We ran HSE06 hybrid DFT on Al vacancy in amorphous Al3O3N (remark: this method missed its lab check in oxides; a learned potential made the glass) and found that its standard deviation over sites of the vertical level above valence band (charge -1 to -2) is 0.44 eV, its standard deviation over sites of the vertical level above valence band (charge -2 to -1) is 0.30 eV, its standard deviation over sites of the vertical level above valence band (charge -2 to -3) is 0.45 eV and its standard deviation over sites of the vertical level above valence band (charge -3 to -2) is 0.28 eV.
When Si on O's site in amorphous Y2O3 is calculated with HSE06 hybrid DFT (remark: this method missed its lab check; a learned potential made the glass; often inside a band), the standard deviation over sites of the vertical level above valence band (charge 0 to -1) is 0.22 eV.
When interstitial O in amorphous TiO2 is calculated with HSE06 hybrid DFT (remark: this method missed its lab check; a learned potential made the glass; only 2 of 6 sites gave a value), the standard deviation over sites of the vertical level above valence band (charge -2 to -1) is 0.02 eV.
When Va_N in amorphous Al₀.₅N₀.₅ is calculated with HSE06 hybrid DFT (remark: this method missed its lab check in oxides; a learned potential made the glass; only 3 of 6 sites gave a value; often inside a band), the standard deviation over sites of the vertical level above valence band (charge 0 to -1) is 0.02 eV.
When La on Hf's site in amorphous HfO2 is calculated with HSE06 hybrid DFT (remark: this method missed its lab check; a learned potential made the glass; only 3 of 6 sites gave a value), the standard deviation over sites of the vertical level above valence band (charge 0 to -1) is 0.18 eV.
When Al on Ta's site in amorphous Ta2O5 is calculated with HSE06 hybrid DFT (remark: this method missed its lab check; a learned potential made the glass), the standard deviation over sites of the vertical level above valence band (charge -1 to -2) is 0.32 eV.
We ran HSE06 hybrid DFT on Hf on Si's site in amorphous SiO2 (remark: this method missed its lab check; a learned potential made the glass; HSE06 spreads holes too much in silica) and found that its standard deviation over sites of the vertical level above valence band (charge +1 to 0) is 0.39 eV and its standard deviation over sites of the vertical level above valence band (charge -1 to 0) is 0.65 eV.
We ran HSE06 hybrid DFT on Pt_Si in amorphous O₀.₄₅₄₅Hf₀.₁₈₁₈Si₀.₁₈₁₈N₀.₁₈₁₈ (remark: this method missed its lab check in oxides; a learned potential made the glass; only 3 of 6 sites gave a value) and found that its standard deviation over sites of the vertical level above valence band (charge 0 to +1) is 0.66 eV.
We ran HSE06 hybrid DFT on C_O in amorphous Si₀.₄N₀.₄O₀.₂ (remark: this method missed its lab check in oxides; a learned potential made the glass) and found that its standard deviation over sites of the vertical level above valence band (charge +2 to +1) is 0.41 eV, its standard deviation over sites of the vertical level above valence band (charge +1 to 0) is 0.83 eV, its standard deviation over sites of the vertical level above valence band (charge 0 to -1) is 0.72 eV, its standard deviation over sites of the vertical level above valence band (charge -1 to 0) is 0.66 eV, its standard deviation over sites of the vertical level above valence band (charge -1 to -2) is 0.65 eV and its standard deviation over sites of the vertical level above valence band (charge -2 to -1) is 0.38 eV.
When As on In's site in amorphous InGaZnO4 is calculated with HSE06 hybrid DFT (remark: this method missed its lab check; a learned potential made the glass; often inside a band), the standard deviation over sites of the vertical level above valence band (charge +1 to 0) is 0.24 eV.
We ran HSE06 hybrid DFT on Ag on Nb's site in amorphous Nb2O5 (remark: this method missed its lab check; a learned potential made the glass; only 3 of 6 sites gave a value) and found that its standard deviation over sites of the vertical level above valence band (charge -2 to -1) is 0.15 eV and its standard deviation over sites of the vertical level above valence band (charge -2 to -3) is 0.23 eV.
When Si_Hf in amorphous O₀.₆₃₆₄La₀.₁₈₁₈Hf₀.₁₈₁₈ is calculated with HSE06 hybrid DFT (remark: this method missed its lab check; a learned potential made the glass; only 3 of 6 sites gave a value), the standard deviation over sites of the vertical level above valence band (charge +1 to 0) is 0.19 eV.